DFT results

Q: What does AMSET without the carriers' screening of phonons (r2SCAN's bands fitted to HSE06's, with spin-orbit coupling) give for GeTe (space group Pnma, No. 62)?
A: The μ_n from AMSET at 300 K and 10¹⁹ electrons/cm³ is 203 cm² V⁻¹ s⁻¹.